First-principles data

We ran MACE-MPA-0 (machine-learned potential) on CaSnTeO6 (P312) and found that its volume of the unit cell is 126.1 Å³ and its number of atoms in the cell is 9.
We ran PET-OMat-S (machine-learned potential) on Ba2GaTaO6 (P4/mmm, #123) and found that its volume of the unit cell (Z = 1) is 137.7 Å³.
When La5Pt2Al3 (Cmcm, #63) is calculated with DFT (r2SCAN), the volume of the unit cell (40 atoms) is 1091 Å³.
We ran hybrid DFT (HSE06) on Ta3VPt4 (Fmm2, #42) and found that its volume of the unit cell (32 atoms) is 503.8 Å³.
We ran DFT-PBEsol on Nb2SiC (P63/mmc) and found that its volume of the unit cell is 108.9 Å³ and its number of atoms in the cell is 8.
When chalcopyrite ZnGeP2 is calculated with hybrid DFT (HSE06), the volume of the unit cell (16 atoms) is 321.8 Å³ and the volume per atom is 20.11 Å³.
We ran DFT-PBE on Pb3WO5BrCl (Cmcm) and found that its volume of the unit cell (44 atoms) is 873.3 Å³.
We ran MACE-MPA-0 (machine-learned potential) on RuCu4Al2 (I4mm, #107) and found that its volume of the unit cell (14 atoms) is 184.0 Å³.
When Mg4S2SeTe (P4mm, #99) is calculated with PET-OMat-S (machine-learned potential), the volume of the unit cell is 169.6 Å³ and the number of formula units Z is 1.
We ran BLYP on AgHfNbO5 (C2/c, #15) and found that its volume of the unit cell (32 atoms) is 533.9 Å³.
We ran revPBE on nickelskutterudite (NiAs3) (Im-3) and found that its volume of the unit cell is 605.6 Å³ and its number of atoms in the cell is 32.
We ran DFT-PBEsol on SnGe2S3 (P-3m1) and found that its volume of the unit cell (Z = 1) is 126.0 Å³.
We ran DFT (r2SCAN) on CaCuSbTe3 (P2_1/m, #11) and found that its volume of the unit cell is 355.5 Å³ and its number of atoms in the cell is 12.
We ran DFT (LDA) on H2CoO2 (P-3m1) and found that its volume of the unit cell is 35.59 Å³ and its number of formula units Z is 1.
When LiTlO2 (P-3m1, #164) is calculated with r2SCAN+rVV10, the volume of the unit cell is 97.28 Å³ and the number of atoms in the cell is 8.
When Ba3LaIr2O9 (P6_3/mmc, #194) is calculated with DFT (r2SCAN), the volume of the unit cell (30 atoms) is 462.3 Å³ and the volume per atom is 15.41 Å³.
When AlSb (F-43m) is calculated with DFT-PBE, the volume of the unit cell (8 atoms) is 240.9 Å³ and the volume per atom is 30.11 Å³.
We ran N12 on CuAu-type CuInSe2 and found that its volume of the unit cell is 97.32 Å³ and its number of formula units Z is 1.
We ran DFT-PBE on InGaSbAs (P3m1) and found that its volume of the unit cell is 238.7 Å³ and its number of formula units Z is 2.
When Ni2RhS4 (Imma, #74) is calculated with r2SCAN+rVV10, the volume of the unit cell is 429.5 Å³ and the number of atoms in the cell is 28.
We ran DFT-PBE on Bi4NO4Br (C2/m, #12) and found that its volume of the unit cell (Z = 2) is 395.3 Å³ and its volume per atom is 19.76 Å³.
When HfW5Ga2 (P-4m2, #115) is calculated with PET-OMat-S (machine-learned potential), the volume of the unit cell (8 atoms) is 130.1 Å³.
We ran PET-MAD-S 1.6 (machine-learned potential) on CsRbAs3 (Fmmm) and found that its volume of the unit cell is 1524 Å³ and its number of formula units Z is 8.
When SrNi3Ge2 (P6_3/mmc, #194) is calculated with r2SCAN+rVV10, the volume of the unit cell is 196.4 Å³ and the number of formula units Z is 2.